Calculated properties

Compound & Symmetry & Case & Theory & ⟨δ⟩ relative to Ir metal [mm/s] \\
\hline
hexagonal ThIr5 & P6/mmm & 193Ir Mössbauer spectrum & DFT (r2SCAN) & 0.79 \\
tetragonal Sr2Ir3ZnSi4 & P-4m2 & 193Ir Mössbauer spectrum & DFT (r2SCAN) & 1.00 \\
V3Ir4Zn & P4/mmm & 193Ir Mössbauer spectrum & DFT (r2SCAN) & 0.96 \\
tetragonal V2CrIr2CuAl2 & P-4m2 & 193Ir Mössbauer spectrum & DFT (r2SCAN) & 1.15 \\